Computed values

- LaMgSb (No. 139): DFT-r2SCAN unit-cell volume 338.4 Å³, number of atoms in the cell 12
- Cd3Hg3S2Te4 (No. 156): DFT-PBEsol unit-cell volume (12 atoms) 374.6 Å³
- Bi2S3 (No. 186): r2SCAN+D4 cell volume V 264.5 Å³, number of atoms in the cell 10
- lacunar spinel V4GaS8 (No. 216): PET-OMat-S (machine-learned potential) unit cell volume (Z = 4) 919.0 Å³, volume per atom 17.67 Å³
- Li4Pd3PtO8 (No. 12): DFT-r2SCAN cell volume (32 atoms) 328.3 Å³
- ScTaZnAs (Pmmn): DFT-r2SCAN unit cell volume (Z = 2) 149.3 Å³
- DyAsTe (No. 129): DFT-r2SCAN unit cell volume (6 atoms) 149.9 Å³
- Hf3Zr2TiAu3Cu3 (No. 35): r2SCAN+rVV10 cell volume (24 atoms) 422.7 Å³